Calculations on RaHg2F8 (space group I422) with r2SCAN meta-GGA yield a ΔE_hull of 22 meV/atom, a cohesive energy of 2.89 eV atom⁻¹, a density of 6.21 g/cm3 and a formation enthalpy with spin-orbit coupling of -2.046 eV atom⁻¹. With r2SCAN+rVV10, we obtain for InSb3S6 (space group Cmc21) a ΔE_hull of 107 meV/atom, a cohesive energy of 3.28 eV atom⁻¹, a density of 4.28 g/cm3 and a formation enthalpy with spin-orbit coupling of -0.323 eV atom⁻¹. Calculations on KZr2(AsO4)3 (space group R-3c) with r2SCAN meta-GGA yield a ΔE_hull of 0.0 meV/atom, a cohesive energy of 5.34 eV atom⁻¹ and a density of 3.59 g/cm3. With r2SCAN meta-GGA, we obtain for wurtzite BAs (space group P63mc) a ΔE_hull of 30 meV/atom, a cohesive energy of 4.62 eV atom⁻¹ and a density of 5.21 g/cm3. As measured, BAs (F-43m) has a density of 5.22 g/cm³. Calculations on GdSb5O12 (space group R-3m) with r2SCAN meta-GGA yield a ΔE_hull of 21 meV/atom, a cohesive energy of 4.66 eV atom⁻¹, a density of 6.46 g/cm3 and a formation enthalpy with spin-orbit coupling of -1.825 eV atom⁻¹. Calculations on BaWO4 (space group Cmcm) with r2SCAN meta-GGA yield a ΔE_hull of 109 meV/atom, a cohesive energy of 6.33 eV atom⁻¹, a density of 7.53 g/cm3 and a formation enthalpy with spin-orbit coupling of -2.757 eV atom⁻¹. Experiment gives BaWO4 (I41/a) a formation enthalpy of -402 kcal/mol (298 K). Experiment gives BaWO4 (tetragonal, I41/a) a density of 6.4 g/cm³. With r2SCAN+rVV10, we obtain for Fr2TiTe3 (space group Cmcm) a ΔE_hull of 0.0 meV/atom, a density of 5.62 g/cm3 and a formation enthalpy with spin-orbit coupling of -1.108 eV atom⁻¹. Calculations on Rb3TlO3 (space group P21/c) with r2SCAN meta-GGA yield a ΔE_hull of 0.0 meV/atom, a cohesive energy of 3.04 eV atom⁻¹, a density of 5.27 g/cm3 and a formation enthalpy with spin-orbit coupling of -1.201 eV atom⁻¹. With r2SCAN+rVV10, we obtain for CsPb2PdBr8 (space group P-1) a ΔE_hull of 51 meV/atom, a cohesive energy of 2.91 eV atom⁻¹, a density of 5.61 g/cm3 and a formation enthalpy with spin-orbit coupling of -0.926 eV atom⁻¹. With r2SCAN+U, we obtain for Mg30CrTiO32 (space group P4/mmm) a ΔE_hull of 44 meV/atom and a density of 3.70 g/cm3. Calculations on CaMg2SbAs (space group P3m1) with r2SCAN+rVV10 yield a ΔE_hull of 24 meV/atom, a cohesive energy of 3.33 eV atom⁻¹, a density of 3.71 g/cm3 and a formation enthalpy with spin-orbit coupling of -0.984 eV atom⁻¹. With r2SCAN meta-GGA, we obtain for K3LiPu2O6 (space group C2/m) a ΔE_hull of 38 meV/atom, a cohesive energy of 4.88 eV atom⁻¹, a density of 6.16 g/cm3 and a formation enthalpy with spin-orbit coupling of -2.593 eV atom⁻¹. Calculations on C11H8HgI3N3O (space group C2/m) with r2SCAN+rVV10 yield a ΔE_hull of 258 meV/atom, a cohesive energy of 4.73 eV atom⁻¹, a density of 3.31 g/cm3 and a formation enthalpy with spin-orbit coupling of -0.067 eV atom⁻¹. With r2SCAN+rVV10, we obtain for Th2NBr3 (space group C2/m) a ΔE_hull of 62 meV/atom, a cohesive energy of 5.56 eV atom⁻¹, a density of 7.28 g/cm3 and a formation enthalpy with spin-orbit coupling of -1.895 eV atom⁻¹. Calculations on CsOsF6 (space group R-3) with r2SCAN meta-GGA yield a ΔE_hull of 0.0 meV/atom, a cohesive energy of 4.19 eV atom⁻¹, a density of 5.10 g/cm3 and a formation enthalpy with spin-orbit coupling of -2.433 eV atom⁻¹. With r2SCAN meta-GGA, we obtain for Al2CrS4 (space group I-4) a ΔE_hull of 64 meV/atom, a cohesive energy of 4.30 eV atom⁻¹ and a density of 2.54 g/cm3. Experiment gives Al2CrS4 (spinel, Fd-3m) a density of 3.19 g/cm³ (X-ray density). Calculations on C12H8FeN4S2 (space group C2/c) with r2SCAN+rVV10 yield a ΔE_hull of 249 meV/atom, a cohesive energy of 5.21 eV atom⁻¹ and a density of 1.79 g/cm3. With r2SCAN+rVV10, we obtain for CsAgCeCl6 (space group P-31c) a ΔE_hull of 59 meV/atom, a cohesive energy of 3.75 eV atom⁻¹ and a density of 3.12 g/cm3. With r2SCAN+rVV10, we obtain for Cs2Sc2PaS6 (space group C2/m) a ΔE_hull of 9 meV/atom, a cohesive energy of 5.22 eV atom⁻¹, a density of 4.07 g/cm3 and a formation enthalpy with spin-orbit coupling of -2.007 eV atom⁻¹. Calculations on Ra3In2MoO9 (space group P-3m1) with r2SCAN meta-GGA yield a ΔE_hull of 0.0 meV/atom, a cohesive energy of 5.15 eV atom⁻¹, a density of 8.51 g/cm3 and a formation enthalpy with spin-orbit coupling of -2.453 eV atom⁻¹. Calculations on C18H48Si4Sn (space group R3) with r2SCAN+rVV10 yield a ΔE_hull of 69 meV/atom, a cohesive energy of 4.04 eV atom⁻¹, a density of 1.26 g/cm3 and a formation enthalpy with spin-orbit coupling of -0.186 eV atom⁻¹. With r2SCAN meta-GGA, we obtain for Zr2(AsO4)2(SO4) (space group Cc) a ΔE_hull of 0.0 meV/atom, a cohesive energy of 5.41 eV atom⁻¹ and a density of 3.28 g/cm3. With r2SCAN+rVV10, we obtain for AuF3 (space group P6122) a ΔE_hull of 0.0 meV/atom, a cohesive energy of 2.77 eV atom⁻¹, a density of 7.11 g/cm3 and a formation enthalpy with spin-orbit coupling of -1.179 eV atom⁻¹. When it is measured, the density is 6.75 g/cm³ (hexagonal, 298 K) and the formation enthalpy is -363.6 kJ/mol (single crystal, 298 K). With r2SCAN+rVV10, we obtain for Pa2SCl8 (space group C2/m) a ΔE_hull of 58 meV/atom, a cohesive energy of 4.53 eV atom⁻¹, a density of 3.41 g/cm3 and a formation enthalpy with spin-orbit coupling of -2.063 eV atom⁻¹. With r2SCAN+U, we obtain for K3CeBr6 (space group P21/c) a ΔE_hull of 20 meV/atom and a density of 3.26 g/cm3. Calculations on CaPbSe2 (space group P4/mmm) with r2SCAN+rVV10 yield a ΔE_hull of 16 meV/atom, a cohesive energy of 4.17 eV atom⁻¹, a density of 6.09 g/cm3 and a formation enthalpy with spin-orbit coupling of -1.432 eV atom⁻¹. With r2SCAN meta-GGA, we obtain for Pb12Ta9O20F29 (space group I4/m) a ΔE_hull of 0.0 meV/atom, a cohesive energy of 5.57 eV atom⁻¹, a density of 8.10 g/cm3 and a formation enthalpy with spin-orbit coupling of -2.818 eV atom⁻¹. With r2SCAN+rVV10, we obtain for Rb2GaBS4 (space group Fddd) a ΔE_hull of 63 meV/atom, a cohesive energy of 3.99 eV atom⁻¹ and a density of 3.06 g/cm3. With r2SCAN+rVV10, we obtain for NaC6O2Br4 (space group P21/c) a ΔE_hull of 324 meV/atom, a cohesive energy of 4.81 eV atom⁻¹ and a density of 3.26 g/cm3. With r2SCAN+rVV10, we obtain for ZnPaBr6 (space group C2/m) a ΔE_hull of 71 meV/atom, a cohesive energy of 3.54 eV atom⁻¹, a density of 5.20 g/cm3 and a formation enthalpy with spin-orbit coupling of -1.358 eV atom⁻¹. Calculations on YGaS3 (space group Ama2) with r2SCAN+rVV10 yield a ΔE_hull of 63 meV/atom, a cohesive energy of 4.89 eV atom⁻¹ and a density of 3.34 g/cm3. With r2SCAN+rVV10, we obtain for TlS3Br (space group P-1) a ΔE_hull of 35 meV/atom, a cohesive energy of 2.96 eV atom⁻¹, a density of 4.44 g/cm3 and a formation enthalpy with spin-orbit coupling of -0.314 eV atom⁻¹.